Calculated properties

crystal	symmetry	system	functional	remark	result
CuAuO2	R-3m, rhombohedral	-	HSE06	-	N(E) within ~0.2 eV of EF 0.314 states/eV per atom; mean Fermi velocity ⟨vF⟩ 4.771 10⁵ m/s
Fe3Ni4Ir	C2/m, monoclinic	-	r2SCAN	-	Fe 3d contribution to N(EF) in states per eV per Fe atom 0.44; Ni 3d contribution to N(EF) in states per eV per Ni atom 0.41; Ir 5d contribution to N(EF) in states per eV per Ir atom 0.64
NaLiCdO2	P3m1	+3% biaxial strain in the (11-20) plane	r2SCAN	-	static dielectric constant 10.6
BiSc3Te2 (310)	Cmcm, orthorhombic	-	r²SCAN+rVV10	-	surface energy γ 0.88 J/m²
MnAuNi	I4mm	-	SCAN	not the ground state	calculated band gap Eg 0.00 eV
CaMgAl	Pmmn	-	r2SCAN	-	minimum Mg–Al interatomic distance 2.91 angstrom; minimum Ca–Al interatomic distance 3.23 angstrom
ordered GeSe0.5S0.5	P2_1/m, monoclinic	S monovacancy (V_S)	r²SCAN+rVV10 with HSE06 band edges	-	emission bandwidth at room temperature for electron capture by a center of charge +2 0.38 eV
YMgInS4	Imma, orthorhombic	-	r²SCAN + spin-orbit coupling	The undoped crystal's own electrons and holes change the coefficient by 10 μV/K or more up to 10¹⁸ per cm³ at 900 K, and the second set's often at heavier doping and lower temperature too. Those values hang on the gap, and on giving electrons and holes the same relaxation time. r2SCAN usually makes a gap too narrow. HSE06 gives these bands a gap of 1.69 eV	intrinsic Seebeck coefficient at 600 K with DOS scattering -986 μV K⁻¹; intrinsic Seebeck coefficient at 900 K with DOS scattering -653 μV K⁻¹
CS2	Pbcn	-	rVV10	doubtful	electron effective mass m* 1.24 m0
Ti5Mn4Rh	P4/mmm, tetragonal	-	r2SCAN	-	d ln M/d ln V 5.37; bulk modulus (K) 123 GPa
Sc2WO6	P4_2/mnm, tetragonal	interstitial H (H_i), in the growth that favours it most	r²SCAN with HSE06 band edges	further charges may be stable	formation energy in the +1 charge state with the Fermi level at the valence band maximum -2.12 eV; formation energy in the 0 charge state with the Fermi level at the valence band maximum 1.11 eV; formation energy in the -1 charge state with the Fermi level at the valence band maximum 5.64 eV
Ac3CmZr4O14	R-3m, rhombohedral	-	HSE06	-	calculated band gap Eg 4.95 eV